tetragonal LaIr2Be2 (space group I4/mmm, No. 139); r2SCAN; cell volume V (Z = 2) 160.4 Å³
CoTi5Se10 (space group P-1); r2SCAN; cell volume V 333.3 Å³; number of atoms in the cell 16
monoclinic RhPt2Cu2Ni3 (space group C2/m, No. 12); PBEsol; cell volume V (16 atoms) 196.1 Å³
tetragonal LaScSb (space group P4/nmm, No. 129); r2SCAN; cell volume V (Z = 2) 172.3 Å³; volume per atom 28.71 Å³
orthorhombic Fe2CoPdNi4 (space group Pmmm, No. 47); EAM (force field); cell volume V 93.46 Å³; number of formula units Z 1
trigonal VWC (space group P31m, No. 157); HSE06; cell volume V 102.9 Å³; number of atoms in the cell 9
monoclinic Cu2SnSTeSe (space group P21, No. 4); LDA; cell volume V (12 atoms) 273.9 Å³; volume per atom 22.83 Å³
orthorhombic BaSrSnTiO6 (space group Pmm2, No. 25); TPSS; cell volume V 132.9 Å³; number of atoms in the cell 10; volume per atom 13.29 Å³
cubic Pd4Mg3Al (space group Im-3m, No. 229); r2SCAN; cell volume V 243.0 Å³; number of formula units Z 2
tetragonal HfTiN2 (space group P4/mmm, No. 123); PET-OMAD-S (machine-learned potential); cell volume V (4 atoms) 41.78 Å³
CsLiMgBr4 (space group P63); r2SCAN; cell volume V (Z = 6) 1581 Å³; volume per atom 37.65 Å³
SrCaAl4O8 (space group Imm2); r2SCAN; cell volume V 355.6 Å³; number of atoms in the cell 28; volume per atom 12.70 Å³
trigonal Hf3TiB2C3 (space group P3m1, No. 156); r2SCAN; cell volume V 100.6 Å³; number of atoms in the cell 9
monoclinic SrCuAsF7 (space group P21/m, No. 11); r2SCAN; cell volume V (Z = 2) 311.2 Å³; volume per atom 15.56 Å³
tetragonal Ba2Mg4PtZn3 (space group P4mm, No. 99); r2SCAN; cell volume V 250.5 Å³; number of atoms in the cell 10
SnTe2 (space group Pnnm); PET-OMat-S (machine-learned potential); cell volume V 221.7 Å³; number of formula units Z 2; volume per atom 36.95 Å³
trigonal Hf3ZrBi2P2 (space group P3m1, No. 156); r2SCAN; cell volume V 171.5 Å³; number of formula units Z 1
hexagonal silver chromium diselenide (space group P63/mmc, No. 194); r2SCAN; cell volume V (Z = 2) 182.5 Å³
tetragonal LuAg2 (space group I4/mmm, No. 139); revPBE; cell volume V (6 atoms) 127.6 Å³
Mg2VAs3 (space group Cmc21); r2SCAN; cell volume V (24 atoms) 600.6 Å³; volume per atom 25.02 Å³
orthorhombic lead(II,IV) oxide (space group Pbam, No. 55); r2SCAN-L; cell volume V 238.9 Å³; number of atoms in the cell 14
orthorhombic Tb2S2IBr (space group Pmm2, No. 25); r2SCAN+rVV10; cell volume V 190.3 Å³; number of formula units Z 1
rhombohedral ScNbCS (space group R3m, No. 160); PBEsol; cell volume V (hexagonal axes) 166.7 Å³; number of formula units Z 3
CsUTiTe5 (space group Pmma); PET-OMat-S (machine-learned potential); cell volume V (Z = 2) 567.0 Å³; volume per atom 35.44 Å³